Computed values

At the DFT-PBEsol level, trigonal In₄N₃As (No. 156) shows a unit-cell volume of 144.8 Å³ and a number of formula units Z of 1.
At the DFT (LDA) level, Hf2PtSe4Te2 (Cm) shows a cell volume V of 430.8 Å³ and a number of formula units Z of 2.
According to DFT (r2SCAN), tetragonal In₄N₂PAs (No. 82) has a volume of the unit cell of 328.9 Å³ and a number of formula units Z of 2.
At the hybrid DFT (HSE06) level, triclinic ScIn₂LaO₆ (No. 1) shows a unit-cell volume of 279.5 Å³ and a number of formula units Z of 2.
According to DFT (r2SCAN), tetragonal Be₂Pt₄Li (No. 123) has a volume of the conventional unit cell (7 atoms) of 87.99 Å³.
According to DFT (r2SCAN), Cs2PtAs2 (Cmcm) has a cell volume V (Z = 4) of 690.0 Å³.
According to PET-OMAD-S (machine-learned potential), GeSi3 (C2/m) has a unit-cell volume of 329.8 Å³, a number of formula units Z of 4 and a volume per atom of 20.61 Å³.
At the DFT (r2SCAN) level, orthorhombic NiGe₂P₃ (No. 44) shows a unit cell volume (12 atoms) of 220.7 Å³.
According to PET-OMAD-S (machine-learned potential), triclinic GaInZnSe₃Te (No. 1) has a volume of the conventional unit cell (7 atoms) of 187.8 Å³.
At the r²SCAN+SOC level, tetragonal AgAuZrHf (No. 99) shows a volume of the unit cell of 78.17 Å³ and a number of formula units Z of 1.
According to DFT (r2SCAN), BaCa2Zn11 (Immm) has a unit cell volume of 529.7 Å³, a number of atoms in the cell of 28 and a volume per atom of 18.92 Å³.
At the DFT-PBEsol level, rhombohedral RhTlS₂ (No. 160) shows a unit cell volume (hexagonal axes, Z = 3) of 236.1 Å³.